Computed values

formula, space group, theory, energy above the convex hull [meV per atom], crystallographic density Dx [g/cm^3]
CrLaMnO8Sr3, "Amm2, no. 38", r2SCAN+U, 0.0, 5.79